| compound | symmetry | system | functional | remark | result |
|---|---|---|---|---|---|
| CsSH | I4/m | - | a model fitted to full electron-phonon transport (PBEsol, on bands fitted to HSE06's) | - | best power factor with electrons, as a mean over directions, by a model fitted to full matrix elements 2.1 μW/(cm K²) |
| tetragonal Mg3Ag12Al | P4/mmm, No. 123 | - | r2SCAN | - | states at the Fermi level 0.27 per eV per atom |
| tetragonal Co2NiAl | I-4m2, No. 119 | - | r2SCAN with spin–orbit coupling | - | orbital moments (spins along c, Ni) 0.022 μB |
| hexagonal Mg2NbB6 | P6/mmm, No. 191 | spin-orbit: if heavy | r2SCAN with the coupling to phonons | - | Sommerfeld coefficient γ in r2SCAN, with any correction for spin-orbit coupling 4.33 mJ/(mol K²) |
| monoclinic C6H5N3OS | P2_1, No. 4 | at 6 GPa | LDA | - | hole mass (harmonic mean over directions) 3.472 m_e |
| hexagonal MnPdGe | P-62m, No. 189 | - | r2SCAN | - | width of the hyperbolic range of photon energy 0.00 eV; chroma C* 3; lightness L* 76; redness a* 2; yellowness b* 2; least plasma energy over polarisations 3.77 eV |
| ZnTe(100) [F-43m]/CdSnP2(100) [I-42d] interface, fit 3 | - | - | HSE06 | not checked against measurements | valence offset (film less substrate) 0.54 eV; conduction offset (film less substrate) 1.38 eV |
| CsZnInCl6 | P312 | - | PBEsol | - | shear modulus (Hill average) 7.58 GPa; Young's modulus (Hill average) 20.11 GPa; elastic constant C11 36.92 GPa; elastic constant C12 17.06 GPa; elastic constant C13 12.77 GPa |
| Ti4Fe3Cu | P4/mmm | - | r2SCAN | - | density 6.49 g/cm³ |
| trigonal Tl3BiNp2O9 | P-3m1, No. 164 | - | r2SCAN shifted to the HSE06 gap | - | refractive index at 589 nm (across c) 2.77; refractive index at 589 nm (along c) 2.78 |
| ZrSnPt3Se10 | P3m1 | - | r2SCAN+D3(BJ) | - | density of states within about 0.4 eV of the Fermi level 0.137 states/eV per atom |
| monoclinic BS2 (boron disulfide) | P2_1/c, No. 14 | F-for-S substitution, site 4e at 0.39 0.74 0.78, in the growth that favours it most | r2SCAN+rVV10 with HSE06 band edges | - | formation energy with Fermi level in mid gap 1.47 eV |
| tetragonal YV2Al4 | I4/mmm, No. 139 | - | r2SCAN | - | formation energy -0.44 eV per atom |
| gamma′-TiCo3 | - | -2.4% biaxial strain in the (110) plane | MEAM (force field) | - | lowest optical phonon at the zone centre (negative if imaginary) 170.7 cm⁻¹ |
| tetragonal CsInSe | P4/nmm, No. 129 | - | HSE06 | - | onset of strong absorption (10 per μm) 2.559 eV; reflectance at 589 nm 23.37 %; refractive index at 589 nm 2.809; extinction coefficient at 589 nm 0.391; refractive index at 193 nm 1.062; extinction coefficient at 193 nm 1.175 |
| orthorhombic TlF (thallium monofluoride) | Pbcm, No. 57 | holes | HSE06 with spin–orbit coupling | - | highest power factor over relaxation time (300 K) 33 ×10¹⁰ W/(m K² s); highest power factor over relaxation time (600 K) 70 ×10¹⁰ W/(m K² s); highest power factor over relaxation time (900 K) 89 ×10¹⁰ W/(m K² s) |